crystal  symmetry  experiment  functional  result
FeCo4Pt  P6/mmm  -  r²SCAN  site moments (Fe) 3.06 μB; site moments (Co) 2.01 μB; site moments (Pt) 0.33 μB
monoclinic FeNi4Pt3  C2/m, No. 12  -  r²SCAN  site moments (Fe) 3.23 μB
trigonal KRuIrO6  P312, No. 149  -  r²SCAN  site moments (Ru) 1.16 μB; site moments (Ir) -0.84 μB; site moments (O) -0.05 μB
MnFe3As4  Pm  -  r²SCAN  site moments (Mn) 3.20 μB
VFeNiRu  Pmmm  -  r²SCAN  site moments (V) -1.11 μB; site moments (Fe) 2.85 μB; site moments (Ni) 0.35 μB; site moments (Ru) 0.64 μB
tetragonal V5FeRu4  P4/mmm, No. 123  -  r²SCAN  site moments (Fe) -2.35 μB
Na3MnNp2Te6  C2/m  -  r²SCAN+rVV10  site moments (Mn) 4.49 μB; site moments (Np) 3.67 μB
ScFe4Ga4Al4  I4/mmm  -  r²SCAN  site moments (Sc) -0.18 μB; site moments (Fe) 2.07 μB; site moments (Al) -0.05 μB
Rb2LiVF6  Fm-3m  -  r²SCAN+U  site moments (V) 1.55 μB
cubic Eu2RuH6  Fm-3m, No. 225  -  r²SCAN  site moments (Eu) 6.76 μB
cubic Ra2LuIrO6  Fm-3m, No. 225  -  r²SCAN  site moments (Ir) 0.83 μB; site moments (O) 0.13 μB
BaAcMnO4  I4mm  -  r²SCAN+U  site moments (Mn) 3.53 μB
Na3Pu2TaN6  C2/m  -  r²SCAN  site moments (Pu) 3.00 μB
cubic NaNpF6  Fm-3m, No. 225  -  r²SCAN  site moments (Np) 1.77 μB
Ti6In2C  Fm-3m  -  r²SCAN  site moments (Ti) 0.52 μB; site moments (In) -0.04 μB; site moments (C) -0.07 μB
tetragonal Fe2PtAl  P4/mmm, No. 123  -  r²SCAN  site moments (Fe) 2.87 μB; site moments (Pt) 0.12 μB; site moments (Al) -0.11 μB
monoclinic Li3LaU2Se6  C2/m, No. 12  -  r²SCAN  site moments (La) 0.06 μB; site moments (U) 2.64 μB
tetragonal FeNi  P4/nmm, No. 129  Fe0.5Ni0.5 (alloy, Fm-3m): ordered moment 2.54 μB (single crystal, for Fe, 300 K, disordered, neutron scattering), ordered moment 0.78 μB (single crystal, for Ni, 300 K, disordered, neutron scattering)  r²SCAN  site moments (Fe) 2.89 μB; site moments (Ni) 0.71 μB
Li3MnBr6  P21/c  -  r²SCAN+U+rVV10  site moments (Mn) 4.02 μB
monoclinic Li2UTi2S6  C2/m, No. 12  -  r²SCAN  site moments (U) 1.89 μB; site moments (Ti) 0.79 μB
trigonal PuMgBe2H8  P-3, No. 147  -  r²SCAN  site moments (Pu) 4.96 μB
orthorhombic UHfS4  Imma, No. 74  -  r²SCAN+rVV10  site moments (U) 1.87 μB; site moments (Hf) 0.03 μB
monoclinic K2AcPuS4  P2/m, No. 10  -  r²SCAN+rVV10  site moments (Pu) 4.76 μB
Sc2Hf  C2/m  -  r²SCAN  site moments (Hf) -0.04 μB
tetragonal Cr2NiRh5  I4/mmm, No. 139  -  r²SCAN  site moments (Cr) 2.74 μB; site moments (Ni) -0.88 μB
Fe2Rh  Cmmm  -  r²SCAN  site moments (Rh) 1.01 μB
monoclinic CrPa(AsO4)2  Cm, No. 8  -  r²SCAN+U  site moments (Cr) 3.28 μB; site moments (Pa) -0.78 μB
monoclinic V4Mn2Al3C3  C2/c, No. 15  -  r²SCAN  site moments (Mn) 2.60 μB
RbSrNpCl6  P-31c  -  r²SCAN+U  site moments (Np) 3.70 μB
rhombohedral MnIn2PaO6  R3, No. 146  -  r²SCAN+U  site moments (Mn) 4.28 μB; site moments (Pa) 0.67 μB
cubic Ni4AgIn  F-43m, No. 216  -  r²SCAN  site moments (Ni) 0.44 μB
Ce4CuOS6  P63mc  -  r²SCAN  site moments (O) -0.03 μB